Calculated properties

Task: estimate the DFT-r2SCAN result for Mg4GaSn4 (space group No. 139).
Answer: density of states at the Fermi energy including spin-orbit interaction 0.43 per eV per atom

Task: estimate the r2SCAN shifted to the HSE06 gap result for Na4PuO5 (space group I4/m).
Answer: refractive index in the long-wavelength limit 1.88, ion-clamped dielectric constant 3.54, refractive index at 589 nm 1.93, optical anisotropy Δn in the long-wavelength limit 0.120, birefringence value (Δn) at λ = 589 nm 0.119 and Abbe's number 21

Task: estimate the DFT-HSE06 result for an O_C-O_C pair in 4H-SiC (space group No. 186).
Answer: metastable trap level E_t − E_v (+3/+2) 0.12 eV, metastable trap depth E_c − E_t (+3/+2) 3.02 eV, metastable trap level E_t − E_v (+2/+1) 2.53 eV, metastable trap depth E_c − E_t (+2/+1) 0.61 eV, metastable trap level E_t − E_v (+1/0) 2.19 eV and metastable trap depth E_c − E_t (+1/0) 0.95 eV

Task: estimate the r2SCAN+rVV10 result for HfMoCo4 (space group F-43m) (remark: doubtful: a missing or small moment may come from starting with too little spin, or none).
Answer: enthalpy of formation 0.05 eV atom⁻¹

Q: What does r2SCANh give for Sn3Zr2SSe9 (space group No. 156)?
A: The calculated band-gap energy is 1.04 eV.

Q: What does DFT-r2SCAN give for CaZnSiO4 (space group No. 63)?
A: The EFG tensor eigenvalue V_zz for Ca is 2.76 ×10²¹ V/m², the EFG asymmetry parameter η at the Ca site is 0.73, the Ca quadrupolar coupling constant C_Q (absolute value) is 2.72 MHz, the highest-frequency Ca NQR line is 0.551 MHz, the EFG tensor eigenvalue V_zz for Zn is -7.66 ×10²¹ V/m² and the EFG asymmetry parameter η at the Zn site is 0.80.

Q: What does r2SCAN+D3 give for zinc-blende BP (space group No. 216)?
A: The bulk modulus is 173 GPa.
Experimentally, it has a bulk modulus of 173 GPa.

Task: estimate the DFT-r2SCAN result for Zr2BiAs (space group No. 166).
Answer: ⟨V_Bader⟩(Zr) 15.8 Å^3, ⟨V_Bader⟩(Bi) 35.0 Å^3 and ⟨V_Bader⟩(As) 26.7 Å^3

Task: estimate the HSE12s result for BaTiAs2O8 (space group No. 147).
Answer: photon energy at which the absorption coefficient reaches 10 μm⁻¹ 5.315 eV, power reflection coefficient at 589 nm 9.049 %, refractive index at 589 nm 1.861, k at 589 nm 0.000, refractive index at 193 nm 1.814 and k at 193 nm 0.570

Q: What does DFT-PBEsol give for MgMn2Se2Te (space group No. 44) (remark: not the ground state)?
A: The enthalpy of formation is -0.40 eV atom⁻¹.

Task: estimate the r2SCAN+rVV10 with HSE06 band edges result for Va_Sn in Sn3O4 (space group No. 14) (4e site, x = 0.33, y = 0.0, z = 0.71, in the growth limit that most favours the defect) (remark: further charges may be stable).
Answer: energy of defect formation with the Fermi level at the gap centre 3.67 eV

Q: What does DFT-PBEsol give for Cu2HgGeS2Te2 (space group No. 5)?
A: The mean distance d_avg of the 4 nearest atoms from the Cu site is 2.415 Å.

Q: What does DFT-r2SCAN give for Sr3Zn2Ga (space group P4/mmm)?
A: The N_4d(E_F) of Sr in states/(eV·Sr atom) is 0.60, the N_3d(E_F) of Zn in states/(eV·Zn atom) is 0.004, the N_4s(E_F) of Ga in states/(eV·Ga atom) is 0.037 and the N_4p(E_F) of Ga in states/(eV·Ga atom) is 0.73.

Q: What does r2SCAN+rVV10 give for SrAg2(CO3)2 (space group No. 147)?
A: The minimum C–O interatomic distance is 1.29 Å, the minimum Ag–O interatomic distance is 2.29 Å and the minimum Sr–O interatomic distance is 2.47 Å.

Task: estimate the DFT-r2SCAN result for MoRh3Ga2 (space group No. 123).
Answer: minimum Rh–Ga interatomic distance 2.58 Å and minimum Mo–Rh interatomic distance 2.75 Å

Task: estimate the r2SCAN+rVV10 result for a-ZnO-HfO2-MgO (molar ratio 61:24:15) (remark: a learned potential made the glass).
Answer: density (d) 6.381 g/cm³, Young's modulus 105.456 GPa, cation coordination number (mean) 4.657, mean bond length ⟨d⟩ 2.021 Å and energy of formation from the elements -2.390 eV atom⁻¹